Formula, Space group, Theory, Result
Sc3As2S, "Immm, #71", PET-OMAD-S (machine-learned potential), volume of the unit cell (Z = 2) 227.4 Å³
TiHfC2, "R-3m, #166", rSCAN, cell volume V (hexagonal axes) 135.2 Å³; number of formula units Z 3
Ba2Sr2Bi2I, "R-3m, #166", r2SCAN+rVV10, cell volume (hexagonal axes) 915.6 Å³; number of formula units Z 3
Sr2ScAuO6, "Fm-3m, #225", DFT (r2SCAN), unit-cell volume (40 atoms) 521.8 Å³
Fr2BaSrF6, "Fm-3m, #225", hybrid DFT (HSE06), unit cell volume 970.3 Å³; number of formula units Z 4
CdTi2SiO6, "P-3m1, #164", DFT (PBEsol), volume of the conventional unit cell (10 atoms) 113.3 Å³; volume per atom 11.33 Å³
In2STe2, "R3m, #160", DFT (LDA), cell volume V (hexagonal axes) 397.6 Å³; number of atoms in the cell 15
Al2PAs, P21/m, PET-OMAD-S (machine-learned potential), unit-cell volume 178.9 Å³; number of formula units Z 2
Pt, -, DFT (PBE), unit cell volume 62.49 Å³; number of atoms in the cell 4
chalcopyrite AgAlS2, -, DFT (PBE), unit cell volume 346.0 Å³; number of atoms in the cell 16
CaAg2SiSe4, I222, r2SCAN+rVV10, unit cell volume (16 atoms) 381.0 Å³; volume per atom 23.81 Å³
PtSnSe, "Pca21, #29", DFT (r2SCAN), volume of the conventional unit cell 252.1 Å³; number of formula units Z 4; volume per atom 21.01 Å³
K2NiCl4, "I4/mmm, #139", MACE-MPA-0 (machine-learned potential), unit cell volume (14 atoms) 361.7 Å³; volume per atom 25.84 Å³
NiV9O15, "P-1, #2", r2SCAN+U, cell volume V (Z = 2) 503.0 Å³
CsCl-type LaHg, "Pm-3m, #221", PET-OMAD-S (machine-learned potential), volume of the conventional unit cell (Z = 1) 56.49 Å³
L12 Ag3Au, Pm-3m, DFT (r2SCAN), volume of the conventional unit cell (4 atoms) 69.28 Å³